Formula & Space group & Case & lab value & Method & Remark & Result \\
\hline
trigonal magnesium mercury selenide (MgHgSe2) & P3m1 & substitutional cobalt impurity at the magnesium site (Co_{Mg}) & - & r²SCAN+rVV10 with HSE06 band edges & - & unpaired electrons (charge 0) 3 \\
Cr-jarosite KCr3(SO4)2(OH)6 & - & - & - & r²SCAN+U & - & elastic constant (C11) 160 GPa; elastic constant (C12) 44.0 GPa; elastic constant (C13) 26.6 GPa; elastic constant (C33) 62.7 GPa; elastic constant (C44) 37.9 GPa; elastic constant (C14) -1.4 GPa \\
tetragonal uranium ruthenium silicide (URu2Si2) & I4/mmm & - & a = 4.124, c = 9.582 Å (body-centred tetragonal) & HSE06+D3 & - & lattice constant a 4.104 Å; lattice constant c 9.369 Å \\
triclinic InGa7Te2Se6 & P1 & neutral gallium vacancy (V_{Ga}) (site 1 of 7), 32 atoms per supercell & - & MS1 & doubtful: the moment doesn't fit the electron count, so bands are partly filled on this k-mesh & computed widest gap near the Fermi level 0.445 eV; computed gap between filled and empty levels 0.000 eV \\
orthorhombic intermetallic La2PtSn & Amm2 & - & - & r2SCAN & - & colour CIELAB (L*) 75; colour CIELAB (a*) 4; colour CIELAB (b*) 5; colour CIELAB (C*) 6 \\
Ba4Cu3TiO9 & Pm-3n & - & - & r²SCAN+U & - & net magnetic moment 0.00 μB per atom \\
rhombohedral strontium titanium oxide (Sr2Ti7O16) & R-3 & - & - & r2SCAN & - & rms displacement along one axis at 0 K (Sr) 0.036 Å; rms displacement along one axis at 0 K (Ti) 0.041 Å; rms displacement along one axis at 0 K (O) 0.054 Å \\
RhAl0.733Zn0.267 & Pm-3m & configurationally random alloy & - & r2SCAN & - & volume 13.2 Å³ per atom \\
orthorhombic intermetallic Ti3Rh5 & Pbam & (100) facet, Rh-terminated, with Ti beneath & - & r2SCAN & - & surface energy 2.56 J/m² \\
monoclinic Ca2UP2O10 & C2/m & - & - & HSE06 & - & volume 13.1 Å³ per atom \\
orthorhombic Li2HgSiSe2Te2 & Fmm2 & [010]–[100] shear strain: +3.6% & - & PET-MAD-S 1.6 (machine-learned potential) & - & lowest optical phonon at the zone centre (negative if imaginary) 26.82 cm⁻¹ \\
orthorhombic intermetallic Pt3Zn2Al & Cmmm & - & - & r2SCAN & - & electrons per atom (filled shells, Pt 5d) 9.2; band centre from the Fermi level (filled shells, Pt 5d) -3.99 eV; electrons per atom (filled shells, Zn 3d) 10; band centre from the Fermi level (filled shells, Zn 3d) -7.75 eV; electrons per atom (filled shells, Al 3p) 2.4; band centre from the Fermi level (filled shells, Al 3p) -5.20 eV \\
Sr2SnSe3F2 & Pnma & - & - & HSE06 & - & electronic permittivity 4.71; refractive index 2.17; birefringence 0.147; reflectance below the gap 0.136; electronic polarisability 24.3 Å³ per formula unit \\
orthorhombic tungsten molybdenum oxide (WMoO4) & Cmmm & - & - & r²SCAN+U, by a search for non-collinear orders & - & net moment with spins free to turn 4.00 μB per formula unit \\
tetragonal SrZnAsF & P4/nmm & strontium vacancy (V_{Sr}), under the most favorable growth conditions for the defect & - & r²SCAN with HSE06 band edges & - & formation energy with Fermi level in mid gap 1.15 eV \\
orthorhombic vanadium iron boride (V2FeB2) & Immm & - & - & r2SCAN & - & mean spins with what they induce (Fe) 1.97 μB \\
rhombohedral calcium gold germanide (Ca4Au2Ge) & R-3m & - & - & r2SCAN & - & interband ε2 (0.5 eV) 38; interband ε2 (0.75 eV) 36; interband ε2 (1 eV) 26; interband ε2 (1.25 eV) 26; interband ε2 (1.5 eV) 23; interband ε2 (2 eV) 19 \\
tetragonal copper mercury tin telluride (Cu2HgSnTe4) & I-42m & uniaxially strained by -2.4% along [001] & - & PBEsol & - & energy relative to the unstrained cell 1.734 meV/atom; uniaxial stress, positive in tension -0.756 GPa \\
cattierite (CoS2) & - & - & a = 5.535 Å & rVV10 & - & lattice constant a 5.583 Å \\
rhombohedral barium lanthanum tin oxide (BaLa2SnO6) & R3 & - & - & PBEsol & - & computed smallest direct gap 3.435 eV \\
tetragonal intermetallic V7Ni & I4/mmm & - & - & r2SCAN & - & computed band gap 0.00 eV \\
rock-salt NaCl & - & (110) facet, terminated by a half-occupied layer of NaCl, with NaCl beneath, from the bulk band edges & NaCl (Fm-3m): surface ionisation energy = 9 eV & r2SCAN & - & surface ionization energy 7.01 eV \\
tetragonal intermetallic Cu4Au5Ga & P4/mmm & - & - & r2SCAN & - & states at the Fermi level per eV per atom of its element (Cu 3d) 0.11; states at the Fermi level per eV per atom of its element (Au 5d) 0.087; states at the Fermi level per eV per atom of its element (Ga 4s) 0.24; states at the Fermi level per eV per atom of its element (Ga 4p) 0.29 \\
monoclinic Pb4Bi4Se5Te5 & Pm & (001)-plane biaxial strain: +0.8% & - & GFN1-xTB (tight binding) & - & energy relative to the unstrained cell 0.738 meV/atom; mean in-plane stress, positive in tension 0.515 GPa \\
CaB2C6 & Amm2 & - & - & HSE06 & - & computed least direct gap 0.94 eV \\
triclinic AgBi3O2(PO4)2 & P1 & substitutional tin impurity at the bismuth site (Sn_{Bi}), site 1a: 0.18 0.59 0.07 & - & r²SCAN with HSE06 band edges & - & transition level above valence band (+1/-1) 1.45 eV; transition level below conduction band (+1/-1) 2.27 eV \\
tetragonal cadmium zinc selenide (CdZn4Se5) & I-4m2 & selenium interstitial (Se_{i}) & - & r²SCAN with HSE06 band edges & - & transition level above valence band (+1/0) 0.27 eV; transition level below conduction band (+1/0) 1.84 eV \\
triclinic sodium gallium tin fluoride (NaGaSn2F8) & P-1 & - & - & r2SCAN & - & formation energy -2.65 eV per atom \\
cubic ZnIn2S4 & - & substitutional aluminum impurity at the zinc site (Al_{Zn}) & - & HSE06 & - & transition level above valence band (+1/0) 2.35 eV; transition level below conduction band (+1/0) 0.01 eV \\
tetragonal intermetallic RuIn3 & P42/mnm & structure relaxed at the r²SCAN level & - & PBE0 & - & computed least direct gap 1.68 eV \\
marcasite-type RuN2 & - & uniaxially strained by +3% along [001] & - & r2SCAN & - & longest distance from N to its first shell of neighbours 1.329 Å; mean transverse strain -0.554 % \\
C8H3B2Br4MnO3 & P-1 & - & - & r²SCAN+rVV10 & - & electron mass (at 13° from [10−1]) 6.9 m_e; electron mass (at 20° from [1−11]) 10 m_e; electron mass (at 15° from the normal to the ac plane) 22 m_e \\